Calculated properties

Ba$_{11}$Ga$_{9}$C$_{60}$ in Cm, No. 8
functional: r2SCAN+rVV10
unit cell volume: 2174 Å³
number of atoms in the cell: 160

Sn$_{2}$OS$_{3}$ in P$\bar{3}$, No. 147
functional: r2SCAN+rVV10
unit cell volume (48 atoms): 1009 Å³
volume per atom: 21.03 Å³